DFT results

DFT (PBEsol) predicts that Cs₃K₂P₂Rb [No. 156] has a unit cell volume of 314.9 Å³ and a number of atoms in the cell of 8.
r²SCAN+rVV10 gives As₃GaNi₃ [No. 8] a unit cell volume (Z = 2) of 204.8 Å³.